Simulation summary

phonons at Γ and the response to a field (r²SCAN) run on BiSb3Zn2 in P41, temperature: 600, bands: hse06, carriers: electrons, doping: 19 finished: static permittivity, as AMSET was given it = 15.3, polar phonon's effective energy = 16 meV
phonons at Γ and the response to a field (r²SCAN+rVV10) run on Sb2TeSe2 in Pnma, temperature: 600, bands: hse06, carriers: electrons, doping: 19 finished: static permittivity, as AMSET was given it = 79.0, polar phonon's effective energy = 16 meV